DFT results

According to MACE-MPA-0 (machine-learned potential), BaPbHfNbO6 in P4/nmm, #129 has a unit-cell volume of 288.9 Å³ and a number of formula units Z of 2.
According to DFT (PBEsol), Na2MnSnCl6 in R3, #146 has a conventional cell volume (hexagonal axes, Z = 3) of 746.2 Å³ and a volume per atom of 24.87 Å³.
According to WC, rock-salt scandium mononitride in Fm-3m, #225 has a unit-cell volume (Z = 4) of 89.39 Å³.
According to DFT (PBE), Zn2SnSiO6 in R3, #146 has a cell volume (hexagonal axes) of 317.9 Å³, a number of atoms in the cell of 30 and a volume per atom of 10.60 Å³.
According to PET-OMat-S (machine-learned potential), Ag2CdPb in F-43m, #216 has a unit-cell volume of 357.7 Å³ and a number of formula units Z of 4.
According to hybrid DFT (HSE06), bismuth telluride chloride in P63mc, #186 has a conventional cell volume (Z = 2) of 216.5 Å³.
According to MACE-MPA-0 (machine-learned potential), PbAl2TiO6 in I-42m, #121 has a unit cell volume of 209.1 Å³ and a number of formula units Z of 2.
According to EAM (force field), W2Mo in Cmme has a volume of the conventional unit cell (Z = 4) of 189.6 Å³ and a volume per atom of 15.80 Å³.
According to DFT (r2SCAN), TaWB in Cmcm, #63 has a unit-cell volume (Z = 4) of 153.8 Å³.
At the DFT (r2SCAN) level, calcium carbodiimide in P63/mmc, #194 shows a volume of the unit cell (Z = 2) of 115.9 Å³.
At the DFT (LDA) level, PtCu3 in P2/m, #10 shows a unit cell volume (Z = 2) of 95.92 Å³.
According to r2SCAN+rVV10, magnesium telluride in R-3m, #166 has a unit cell volume (hexagonal axes) of 397.5 Å³ and a number of formula units Z of 6.